Task: estimate the CHGNet 0.3.0 (machine-learned potential) result for NbNi8V3 (#71).
Answer: volume of the unit cell 286.8 Å³, number of formula units Z 2 and volume per atom 11.95 Å³

Task: estimate the MACE-MPA-0 (machine-learned potential) result for Rh2Ru5 (#12).
Answer: volume of the unit cell 197.0 Å³ and number of formula units Z 2

Q: What does DFT-PBEsol give for B1 yttrium monoarsenide?
A: The volume of the unit cell (8 atoms) is 190.1 Å³.

Q: What does DFT-PBEsol give for Rh3Ag2In (P4/mmm)?
A: The volume of the unit cell is 93.11 Å³, the number of atoms in the cell is 6 and the volume per atom is 15.52 Å³.

Task: estimate the r2SCAN+rVV10 result for BClF6Sn2 (#12).
Answer: volume of the unit cell 642.4 Å³ and number of atoms in the cell 40

Q: What does DFT-r2SCAN give for Bi2O12Rb2Si3 (#198)?
A: The volume of the unit cell (Z = 4) is 1096 Å³.

Task: estimate the r2SCAN+U+rVV10 result for Mg2NiO3 (#12).
Answer: volume of the unit cell 219.8 Å³ and number of atoms in the cell 24

Q: What does DFT-PBEsol give for AlBr6CdRb (#149)?
A: The volume of the unit cell is 307.1 Å³ and the number of atoms in the cell is 9.

Q: What does DFT-PBEsol give for Sn2Cd3SSe4 (R3m)?
A: The volume of the unit cell (hexagonal axes) is 699.8 Å³ and the number of formula units Z is 3.

Task: estimate the revTPSS result for gugiaite (BeCa2O7Si2).
Answer: volume of the unit cell 276.7 Å³ and number of formula units Z 2

Q: What does DFT-r2SCAN give for CuSb3Ti2 (#115)?
A: The volume of the unit cell (Z = 1) is 119.1 Å³.

Task: estimate the DFT-r2SCAN result for CoCu (R-3m).
Answer: volume of the unit cell (hexagonal axes) 132.8 Å³ and number of formula units Z 6